First-principles data

We ran vdW-DF2 on ThCr2Si2-type BaPd2As2 and found that its conventional cell volume is 242.4 Å³ and its number of formula units Z is 2.

When SrSeO4 [P21/c] is calculated with BLYP, the volume of the conventional unit cell (24 atoms) is 379.2 Å³ and the volume per atom is 15.80 Å³.

We ran PET-MAD-S 1.6 (machine-learned potential) on Zr2GeSi3N8 [Pm] and found that its unit cell volume (14 atoms) is 178.2 Å³.

When AgPdZr2F11 [C2/m] is calculated with DFT (r2SCAN), the volume of the conventional unit cell (30 atoms) is 465.3 Å³.